DFT results

* NiScAlS4 [Pnma, no. 62]: HSE06+D3 cell volume V (28 atoms) 521.4 Å³
* RhBi [Pnma, no. 62]: r2SCAN volume of the unit cell (Z = 4) 164.3 Å³
* Ag5Al [Cmmm, no. 65]: LDA unit cell volume 189.5 Å³, number of atoms in the cell 12, volume per atom 15.79 Å³
* CsYZnTe3 [Cmcm, no. 63]: r²SCAN+rVV10 conventional cell volume (Z = 4) 853.7 Å³, volume per atom 35.57 Å³
* ordered Ta0.5Nb0.5Pd5Ag2 [Cmmm, no. 65]: HSE06 unit cell volume (32 atoms) 503.1 Å³
* HfSe2 [Pca21, no. 29]: r2SCAN unit cell volume 273.4 Å³, number of atoms in the cell 12
* C7H7FO4 [P-1, no. 2]: rVV10 cell volume V (38 atoms) 360.1 Å³
* GaAlPSb [P3m1, no. 156]: PBE+D3 cell volume 100.1 Å³, number of formula units Z 1, volume per atom 25.03 Å³
* Mn7Al2O10 [P1]: r²SCAN+U cell volume (19 atoms) 247.8 Å³
* Zr3V3Ir2 [Pmm2, no. 25]: PBEsol unit cell volume 129.5 Å³, number of atoms in the cell 8
* BiF4 [Cmce, no. 64]: r²SCAN+rVV10 unit cell volume (20 atoms) 248.8 Å³
* NbV3C4 [Pm-3m, no. 221]: GFN1-xTB (tight binding) cell volume 70.49 Å³, number of atoms in the cell 8